DFT results

According to r2SCAN, tetragonal PbTiO₃ has a cell volume of 66.23 Å³ and a number of formula units Z of 1.
At the r2SCAN+rVV10 level, Ba3 O1 [Cmme, no. 67] shows a unit cell volume (Z = 4) of 862.1 Å³.
At the PBEsol level, Ge1 Sn3 Te4 [R3m, no. 160] shows a unit cell volume (hexagonal axes, 24 atoms) of 727.7 Å³.
At the r2SCAN+rVV10 level, Br2 Pt2 S1 [Pmmm, no. 47] shows a unit cell volume of 229.4 Å³ and a number of atoms in the cell of 10.
At the PET-OMat-S (machine-learned potential) level, C1 Hf4 N5 Zr2 [Cm, no. 8] shows a unit cell volume (24 atoms) of 287.6 Å³.
At the PBEsol level, Ga4 Sr1 [I4/mmm, no. 139] shows a volume of the conventional unit cell of 208.9 Å³ and a number of atoms in the cell of 10.
According to PBE, Cd1 Se1 [P6₃/mmc, no. 194] has a volume of the conventional unit cell of 112.8 Å³ and a number of atoms in the cell of 4.
At the r2SCAN+U level, RbNiF4 [P-62m] shows a volume of the conventional unit cell of 267.3 Å³, a number of atoms in the cell of 18 and a volume per atom of 14.85 Å³.
According to r2SCAN, Ba1 Si4 Sr1 [Immm, no. 71] has a unit cell volume (12 atoms) of 291.8 Å³.
At the PET-OMat-S (machine-learned potential) level, Hg3 Se2 Te1 [P3̄m1, no. 164] shows a cell volume of 156.1 Å³, a number of atoms in the cell of 6 and a volume per atom of 26.01 Å³.
According to r2SCAN+rVV10, Cl4 Cu1 Rb1 Tl1 [P2₁/m, no. 11] has a cell volume V (Z = 2) of 395.5 Å³.
At the HSE06+D3 level, Br1 Ga1 S1 [Pmn2₁, no. 31] shows a unit cell volume (6 atoms) of 160.0 Å³ and a volume per atom of 26.66 Å³.